Calculated properties

## Pm-3m BaZrO3(110) on Fd-3m ZnCr2O4(110), fit 2
r2SCAN+rVV10 results
work of interfacial separation: 2.94 J m-2
minimum distance across the interface d_min: 1.91 Å
interfacial dipole energy: -1.12 eV

## C12H10CrO3S in P2_1
r2SCAN+SOC results
VB spin splitting: 0.00 meV
conduction-band spin splitting: 0.00 meV

## FeCuI4 in I-4
r2SCAN+U+rVV10 shifted to the HSE06 gap results
refractive index extrapolated to infinite wavelength: 2.46
high-frequency dielectric constant: 6.07
refractive index n (λ = 589 nm): 3.52
birefringence Δn at long wavelengths: 0.108
double refraction for 589 nm light: 1.385
E_onset (direct absorption, α = 1/μm): 1.87 eV

## InZr7 in Fm-3m
r2SCAN results
L*: 77
CIE 1976 a* coordinate: 2
CIELAB b*: 1
C* value in CIELAB color space: 2

## Na2NbF7 in C2/c
r2SCAN results
net spin moment: 0.0 μB/atom

## Au2Ba8Si in Cm
r2SCAN results
hull distance: 91 meV per atom
atomisation energy per atom: 2.88 eV atom⁻¹
D_calc: 4.85 g/cm^3
formation energy with SOC: -0.348 eV atom⁻¹

## Be2BO4H in Pbca, holes in the valence band
HSE06+SOC results
thermopower at 900 K for a doping level of 1e+18 cm⁻³: 773 μV/K
thermopower at 900 K for a doping level of 1e+19 cm⁻³: 575 μV/K
thermopower at 900 K for a doping level of 1e+20 cm⁻³: 377 μV/K
thermopower at 900 K for a doping level of 1e+21 cm⁻³: 187 μV/K

## Cu3Na3Sb2 in R-3m
r2SCAN results
hull distance: 46 meV per atom
atomisation energy per atom: 2.77 eV atom⁻¹
D_calc: 4.70 g/cm^3
formation energy with SOC: -0.268 eV atom⁻¹

## Al0.5Sr0.5O0.91N0.23/GaN interface
r2SCAN with hybrid band edges results
remark: a learned potential made the glass
hole tunneling barrier: -0.489 eV

## Ga3In2O6N in Pmma
HSE06 results
calculated direct band gap: 2.83 eV
calculated band gap with SOC: 2.50 eV

## ZnAu6Hf in C2/m
r2SCAN results
bulk resistivity times mean free path along the axis where the product is largest: 27.0 ×10⁻¹⁶ Ω m²

## Sn2Pt2NbY in Pmn2_1, negative charge carriers (e⁻)
HSE06+SOC results
thermopower at 900 K for a doping level of 1e+18 cm⁻³: -422 μV/K
thermopower at 900 K for a doping level of 1e+19 cm⁻³: -498 μV/K
thermopower at 900 K for a doping level of 1e+20 cm⁻³: -310 μV/K
thermopower at 900 K for a doping level of 1e+21 cm⁻³: -143 μV/K

## VZrAmEuO6 in Cm
r2SCAN+U results
N_5d(EF) of Eu in states/(eV·Eu atom): 0.047
N_4f(EF) of Eu in states/(eV·Eu atom): 4.32
N_6d(EF) of Am in states/(eV·Am atom): 0.097
N_5f(EF) of Am in states/(eV·Am atom): 3.11
N_4d(EF) of Zr in states/(eV·Zr atom): 0.034
N_3d(EF) of V in states/(eV·V atom): 0.32

## MgTiN2 in R-3m, electrons
r2SCAN+SOC results
remark: The undoped crystal's own electrons and holes change the coefficient by 10 μV/K or more up to 10¹⁸ per cm³ at 600 K and up to 10¹⁹ at 900 K, and the second set's often at heavier doping and lower temperature too. Those values hang on the gap, and on giving electrons and holes the same relaxation time. r2SCAN usually makes a gap too narrow. HSE06 gives these bands a gap of 1.27 eV
(PF/τ)_max (300 K): 13 ×10¹⁰ W/(m K² s)
(PF/τ)_max (600 K): 34 ×10¹⁰ W/(m K² s)
(PF/τ)_max (900 K): 61 ×10¹⁰ W/(m K² s)

## Ru4Ni in I4/mmm
PBEsol results
density of states N(E) averaged over approximately EF ± 0.2 eV: 1.250 states/eV per atom

## Hf2Rh3In2 in R-3m
r2SCAN results
C11: 244 GPa
C12: 110 GPa
C13: 96.5 GPa
C33: 239 GPa
C44: 48.6 GPa
C14: 14.7 GPa

## PrH2I in R-3m
r2SCAN+rVV10 results
volume: 20 Å³ per atom

## InTe in P63/mmc
r2SCAN results
net spin moment: 0.0 μB/atom

## Si2N3H in Cmc2_1
r2SCAN results
CBM effective mass: 0.47 m₀

## PaCl4F in I4/m
r2SCAN+rVV10 results
ΔE(VB1–VB2): 0.15 eV

## Ta2TiGe2 in P4/mbm, sheared by +4.5% between the [001] and [100] axes
r2SCAN results
mean NN distance: 2.572 Å
shortest Ti–neighbor distance in the first coordination shell: 2.630 Å
maximum first-shell bond length around titanium: 2.634 Å

## PdZr2As3 in P-4m2
r2SCAN results
cell parameter a: 3.739 Å
length of lattice vector c: 8.112 Å
D_calc: 7.521 g/cm^3
mean NN distance: 2.721 Å
average distance d_avg from Pd to the 8 nearest atoms: 2.774 Å

## CdPbBaO2Br2 in Cm
SevenNet-l3i5 (machine-learned potential) results
lowest zone-center optical phonon frequency (negative if imaginary): 47.57 cm⁻¹

## a-SiAlZrOxNy (Si:Al:Zr = 43:34:23, O:N = 89:11)
r2SCAN+rVV10 results
remark: a learned potential made the glass
material density: 3.383 g/cm^3
modulus of elasticity: 112.368 GPa
average number of nearest neighbors per cation: 4.590
bond length (mean): 1.844 Å
formation energy per atom: -2.945 eV atom⁻¹